At the r2SCAN+rVV10 level, cesium calcium mercury chloride (Cs$_3$CaHg$_2$Cl$_9$) (P$\bar{3}$m1) shows a unit cell volume of 449.2 Å³, a number of formula units Z of 1 and a volume per atom of 29.95 Å³.
According to PBEsol, gold silicide (AuSi$_2$) (Pbca) has a volume of the conventional unit cell of 411.0 Å³ and a number of formula units Z of 8.
According to r²SCAN, intermetallic NbPd$_7$ (I4/mmm) has a cell volume V (Z = 2) of 242.0 Å³.
According to PBEsol, titanium niobium silicide (Ti$_2$NbSi) (I$\bar{4}$) has a unit cell volume of 512.3 Å³, a number of atoms in the cell of 32 and a volume per atom of 16.01 Å³.